We ran r²SCAN on Nb10Si3B3 (Fmm2) and found that its volume of the conventional unit cell is 940.2 Å³, its number of atoms in the cell is 64 and its volume per atom is 14.69 Å³.
When Ba2LaRh (P4/nmm) is calculated with r²SCAN, the volume of the conventional unit cell is 346.5 Å³ and the number of formula units Z is 2.